Calculated properties

| compound | space group | method | result |
|---|---|---|---|
| NiCr2Te4 | Fd-3m | r2SCAN+SOC | Ni orbital moment for magnetization along the a axis 0.087 μ_B; Cr orbital moment for magnetization along the a axis 0.011 μ_B |
| NbFe9Al2 | P4/mmm | r2SCAN+SOC | local orbital moment on Nb for spin quantisation along the c axis -0.019 μ_B; Nb orbital moment for magnetization along the a axis -0.026 μ_B |
| Rb2LiCrBr6 | P-3m1 | r2SCAN+SOC | m_orb(Cr) for M ∥ [110] 0.014 μ_B |
| VTe2 | C2/m | r2SCAN+SOC | V orbital magnetic moment (spin quantization axis along b) -0.031 μ_B |
| LaCo2In | Pmma | r2SCAN+SOC | In orbital magnetic moment (spin quantization axis along b) 0.000 μ_B |
| K2NaVF6 | R-3m | r2SCAN+SOC | local orbital moment on V for spin quantisation along the c axis -0.024 μ_B; V orbital moment for magnetization along the a axis -0.039 μ_B |
| Rh2NiAl | P4/mmm | r2SCAN+SOC | local orbital moment on Ni for spin quantisation along the c axis 0.063 μ_B; Ni orbital moment for magnetization along the a axis 0.079 μ_B |
| Hf2FeRu | P4/mmm | r2SCAN+SOC | Fe orbital moment for magnetization along the a axis 0.009 μ_B |
| CaCoP | P4/nmm | r2SCAN+SOC | Co orbital moment for magnetization along the a axis 0.002 μ_B |
| CoCuP | P4/nmm | r2SCAN+SOC | local orbital moment on Co for spin quantisation along the c axis -0.012 μ_B; Co orbital moment for magnetization along the a axis 0.001 μ_B |
| NbMnIr2 | P4/mmm | r2SCAN+SOC | local orbital moment on Mn for spin quantisation along the c axis 0.056 μ_B |
| face-centered cubic Co | - | r2SCAN+SOC | Co orbital moment for magnetization along the a axis 0.070 μ_B |